ZnAl2Te4 [I-4] (carriers: holes) was studied in a model fitted to full electron-phonon transport (PBEsol, on bands fitted to HSE06's, with spin-orbit coupling), where its p-type PF_max (averaged over directions, model fitted to full electron-phonon matrix elements) equals 12 μW/(cm K²). Pt incorporated on the Rh sublattice in monoclinic Rb2K2RhO4 [C2/m, No. 12] (substituted fraction x = 1/4) was studied in PBEsol (remark: doubtful), where its calculated largest energy gap near the Fermi level equals 0.263 eV and its calculated E_gap (HOMO-LUMO) equals 0.000 eV. orthorhombic Rh2Al [Cmcm, No. 63] was studied in r2SCAN, where its shortest Rh–Al bond length equals 2.47 Å. tetragonal VRh6Pd [P4/mmm, No. 123] was studied in r2SCAN, where its bare intraband plasma frequency ħω_p equals 5.98 eV, its minimum unscreened plasma energy over polarizations equals 5.22 eV, its lowest plasmon energy equals 9.16 eV, its plasmonic figure of merit −ε′/ε″ at 633 nm equals 0.71, its solar-weighted absorptance of an optically thick sample equals 21 % and its visible transmittance T_vis at a film thickness of 10 nm equals 9 %. Within r2SCAN, tetragonal Mg9InAl2 [P4/mmm, No. 123] is found to have an ε2^inter(0.5 eV) of 83, an ε2^inter(0.75 eV) of 28, an ε2^inter(1 eV) of 67, an ε2^inter(1.25 eV) of 64, an ε2^inter(1.5 eV) of 26 and an ε2^inter(2 eV) of 18. tetragonal La2AuZn4Ge3 [P-4m2, No. 115] was studied in r2SCAN, where its Drude plasma frequency equals 3.40 eV, its rms Fermi velocity ⟨v_F²⟩^(1/2) equals 6.98 ×10⁵ m/s, its ρ0λ product equals 32.4 ×10⁻¹⁶ Ω m², its smallest principal plasma frequency equals 1.29 eV, its Drude plasma energy (maximum over directions) equals 4.06 eV and its ρ0λ along the best axis equals 23.3 ×10⁻¹⁶ Ω m². In5S5Br [Pmn21] was studied in r2SCAN shifted to the HSE06 gap, where its real part of the refractive index for E ∥ a at 589 nm equals 2.90, its nb(589 nm) equals 3.07 and its refractive index at 589 nm for light polarized along c equals 2.95. orthorhombic LiBeN2H5F4 [Pna2_1, No. 33] was studied in r2SCAN, where its energy above the hull (EAH) equals 107 meV per atom, its atomization energy per atom equals 4.00 eV/atom and its D_calc equals 1.91 g/cm3. When LiBeN2H5F4 (Pna21) is measured, the density is 1.87 g/cm³. triclinic CsTlFe2Br8 [P-1, No. 2] was studied in r2SCAN+U+rVV10, where its valence-band separation Ev1 − Ev2 within the VBM spin channel equals 0.01 eV. Within r2SCAN, CaLaPtCu [Amm2] is found to have a DOS(EF) of 0.69 per eV per atom. Within HSE06, dolomite (CaMg(CO3)2) is found to have a high-frequency dielectric constant of 2.59, an optical refractive index of 1.61, a birefringence of 0.167, a below-bandgap Fresnel reflectance of 0.055 and an electronic polarizability of 8.81 Å³ per formula unit. Measurements on it find a refractive index of 1.626 (dolomite, single crystal, at 589 nm, mean of the principal indices) and a size of the birefringence of 0.18 (dolomite, single crystal). Within r2SCAN, SrSiH6 [R-3m] is found to have a ΔHf of -0.3 eV/atom.